Computed values

a dielectric-dependent hybrid+SOC gives the SrHf0.75Ti0.25O3/SrSn0.5Ge0.5O3 interface, (001) orientation, at the in-plane lattice constant of SrHf0.75Ti0.25O3 a valence band offset (SrHf0.75Ti0.25O3 relative to SrSn0.5Ge0.5O3) of -0.023 eV, a calculated band gap Eg of SrHf0.75Ti0.25O3 of 4.862 eV and a calculated band gap Eg of SrSn0.5Ge0.5O3 of 3.211 eV.

r²SCAN+rVV10 gives BaHfSe3 in C222_1 a mean net atomic charge of Ba from Bader analysis of 1.55 e, a mean net atomic charge of Hf from Bader analysis of 2.02 e and a mean net atomic charge of Se from Bader analysis of -1.19 e.

DFT (r2SCAN) gives Sr3PdSn3 in C2/m an elastic constant C44 of 31.1 GPa, an elastic constant C55 of 24.9 GPa, an elastic constant C66 of 20.8 GPa, an elastic constant C15 of -3.1 GPa, an elastic constant C25 of 4.6 GPa and an elastic constant C35 of -1.3 GPa.

r²SCAN with HSE06 band edges predicts that N on O's site in Cs2UO2(P2O7) in Pmmn (site 2b at 0.25 0.75 0.09, in the growth that favours it most) has an E_f(q = 0, EF = E_VBM) of 2.97 eV and an E_f(q = -1, EF = E_VBM) of 5.22 eV.

DFT (r2SCAN) predicts that Hf on Al's site next to Zr on Al's site in alpha-Al2O3 in R-3c (remark: some electrons of Hf_Al–Zr_Al(-3) may be the host's own) has an E(3-/2-) - E_VBM of 7.28 eV.

DFT (r2SCAN) predicts that Co2Rh in C2/m has a Js of 1.57 T and a spin polarization P at the Fermi energy of -61 %.

DFT-PBEsol gives Ac2HfN2O2 in I4/mmm (remark: doubtful) a relative permittivity εr (electronic contribution, averaged over directions) of 7.659 and a direction-averaged n(0) of 2.768.

r²SCAN+rVV10 predicts that YNbF6 in P2_1/m has a volume per atom of 14.6 Å³ per atom.

PET-OMat-S (machine-learned potential) gives ScPd2 in Fddd an arithmetic mean of the Voigt and Reuss shear moduli of 21.47 GPa, an E_VRH of 60.99 GPa, a ν (Hill average) of 0.420, a vL (polycrystal) of 4.306 km/s, a transverse wave speed cT in a polycrystalline solid of 1.597 km/s and a θD from elastic constants of 210.1 K.

DFT-PBEsol gives ZrTi2S in Cmcm an incompressibility of 151 GPa.

r²SCAN with HSE06 band edges gives the hydrogen interstitial in sodium lutetium sulfide in R-3m (in the growth that favours it most) an E_f(q = +1, EF = E_VBM) of 0.14 eV and an E_f(q = -1, EF = E_VBM) of 4.28 eV.

DFT (r2SCAN) gives Sr3LaAl3TaO12 in Amm2 a mean net atomic charge of Sr from Bader analysis of 1.62 e, a mean net atomic charge of La from Bader analysis of 2.16 e, a mean net atomic charge of Al from Bader analysis of 2.59 e, a mean net atomic charge of Ta from Bader analysis of 3.00 e and a mean net atomic charge of O from Bader analysis of -1.48 e.

r²SCAN+rVV10 with HSE06 band edges gives the hydrogen interstitial in AgCu2NbSe4 in P-42m an E(0/+) - E_VBM of 0.90 eV, an E_CBM - E(0/+) of 1.12 eV, an E(-/0) - E_VBM of 1.25 eV and an E_CBM - E(-/0) of 0.77 eV.

MACE-MPA-0 (machine-learned potential) predicts that MgTaRu2 in P4/mmm has a lowest zone-centre optic mode frequency (negative when imaginary) of 110.7 1/cm.

DFT (r2SCAN) gives Ca3Al2 in C2/c an imaginary part of the dielectric constant due to interband transitions at 3 eV of 4.7 and an imaginary part of the dielectric constant due to interband transitions at 5 eV of 4.6.

DFT (r2SCAN) predicts that Ni3Co7 in C2/m has an average distance from the Co site to its 12 nearest neighbors of 2.471 Å.

DFT (r2SCAN) predicts that amorphous 35.1La2O3–64.9SiO2 (mol%) (remark: a learned potential made the glass) has a calculated gap with tail states of 4.616 eV.

DFT (r2SCAN) gives Sr2YIrO6 in P2_1/c an avg. Bader vol. (Sr) of 16.5 Å3, an avg. Bader vol. (Y) of 11.8 Å3, an avg. Bader vol. (Ir) of 11.1 Å3 and an avg. Bader vol. (O) of 13.6 Å3.

HSE06+SOC gives Ba3Ga2Sb4 in C2/m an undoped electrical conductivity over relaxation time at 300 K of 27 ×10¹⁸ per Ω m s, an undoped electrical conductivity over relaxation time at 600 K of 29 ×10¹⁸ per Ω m s and an undoped electrical conductivity over relaxation time at 900 K of 32 ×10¹⁸ per Ω m s.

DFT-PBEsol predicts that MgCdZn2Si2O8 in Pm has a relative permittivity εr (electronic contribution, averaged over directions) of 4.131 and a direction-averaged n(0) of 2.032.

DFT (r2SCAN) gives ZrPdPtZn in I-4m2 a Fermi-level DOS including spin-orbit effects of 0.27 per eV per atom.

DFT (r2SCAN) predicts that gallium-vacancy-assisted migration of gallium-site iron in wurtzite gallium nitride (-3 charge state, unpaired electrons: 5) has an energy barrier for migration within the (0 0 1) plane of 2.05 eV, a highest transition state energy for dopant hopping of 1.38 eV and an upper-bound estimate of the three-dimensional migration energy barrier of 2.25 eV.

WC predicts that SrNiPtZn2 in Cmcm (remark: doubtful) has an electronic density of states near the Fermi level (within about 0.2 eV) of 0.357 states/eV per atom.

DFT (r2SCAN) predicts that MgIn2Sn2Sb2 (0001) in R-3m has an electron work function of 3.74 eV.